{"compound": "zinc-blende InAs", "space_group": "F-43m, no. 216", "system": "arsenic vacancy", "method": "r²SCAN+rVV10 with HSE06 band edges", "ε(+/0) − E_v [eV]": 0.42, "E_c − ε(+/0) [eV]": 0.00}
{"compound": "SrSn(PO4)2", "space_group": "C2/c, no. 15", "system": "tin-on-strontium antisite", "method": "DD-RSH-CAM", "remark": "further charges may be stable", "ε(2+/0) − E_v [eV]": 3.00, "E_c − ε(2+/0) [eV]": 5.39}
{"compound": "Cu2HgSiTeS3", "space_group": "Cm, no. 8", "system": "tellurium-site fluorine", "method": "r²SCAN with HSE06 band edges", "ε(+/-) − E_v [eV]": 0.78, "E_c − ε(+/-) [eV]": 0.43}
{"compound": "Cs2Rb3Br5", "space_group": "C2/m, no. 12", "system": "interstitial cesium", "method": "r²SCAN+rVV10 with HSE06 band edges", "ε(+/0) − E_v [eV]": 4.99, "E_c − ε(+/0) [eV]": 0.21}
{"compound": "monoclinic ZrO2", "space_group": "P21/c", "system": "Mg on Zr's site next to interstitial H", "method": "PBE0", "ε(-/3-) − E_v [eV]": 4.95}
{"compound": "Zn3SeS2", "space_group": "Cc", "system": "Se on Zn's site, site 4a at 0.02 0.41 0.01", "method": "DD-RSH-CAM", "ε(-/2-) − E_v [eV]": 2.68, "E_c − ε(-/2-) [eV]": 0.97}
{"compound": "melt-quenched amorphous Si0.3636N0.1818O0.4545", "system": "oxygen-site fluorine, mean of the individual site values", "method": "DFT-HSE06", "remark": "this method failed its lab check in oxides; a learned potential made the glass; HSE06 spreads holes too much in silica", "ε(0/-) − E_v [eV]": 3.68, "E_c − ε(0/-) [eV]": 1.77}
{"compound": "stannite Ag2CdGeSe4", "space_group": "I-42m", "system": "Ag on Cd's site", "method": "r²SCAN+rVV10 with HSE06 band edges", "ε(0/-) − E_v [eV]": 0.05, "E_c − ε(0/-) [eV]": 0.82}
{"compound": "In7AlP8", "space_group": "F-43m, no. 216", "system": "aluminum vacancy", "method": "DFT-HSE06", "remark": "further charges may be stable", "ε(+/3-) − E_v [eV]": 1.16, "E_c − ε(+/3-) [eV]": 0.54}
{"compound": "hexagonal La2O3", "system": "complex of the lanthanum vacancy and lanthanum-site strontium", "method": "DFT-HSE06", "remark": "the host may rearrange around Sr_La–v_La(0); the host may rearrange around Sr_La–v_La(-2)", "ε(0/2-) − E_v [eV]": 1.28, "E_c − ε(0/2-) [eV]": 4.03}
{"compound": "AgZn2GaO4", "space_group": "I-42m", "system": "O vacancy", "method": "r²SCAN with HSE06 band edges", "remark": "further charges may be stable", "ε(2+/0) − E_v [eV]": 0.78, "E_c − ε(2+/0) [eV]": 0.87}
{"compound": "TaRuAs", "space_group": "F-43m, no. 216", "system": "arsenic-site tellurium", "method": "r²SCAN with HSE06 band edges", "ε(+/0) − E_v [eV]": 1.32, "E_c − ε(+/0) [eV]": 0.00}